r2SCAN+U gives SrNiF₄ [Cmc2₁] a percent a-axis strain at 1% volumetric strain of 0.13, an axial strain εb (%) at a volume strain of 1% of 0.53 and a % change in c per 1% change in cell volume of 0.35.